DFT results

Q: What does DFT-r2SCAN give for ZrGeO4 in I41/amd?
A: The net magnetic moment is 0.00 μB per formula unit.

Task: estimate the DFT-r2SCAN result for K2IrTe3O12 in C2/m.
Answer: net moment 0.00 μB/formula unit

Q: What does DFT-r2SCAN give for Na3In(PO4)2 in P21/c?
A: The net moment is 0.00 μB/formula unit.

Q: What does DFT-r2SCAN give for LuYAu in Pnma?
A: The net moment is 0.00 μB/formula unit.

Task: estimate the DFT-r2SCAN result for CsAgTe2 in C2/m.
Answer: net moment 0.00 μB/formula unit

Q: What does r2SCAN+rVV10 give for MnRhO3 in R-3?
A: The net magnetic moment is 4.0 μB per formula unit.

Q: What does DFT-r2SCAN give for Pd3Ga in I4/mmm?
A: The net moment per formula unit is 0.00 μB.

Q: What does DFT-r2SCAN give for La5Ge3C in P63/mcm?
A: The net magnetic moment is 0.00 μB/formula unit.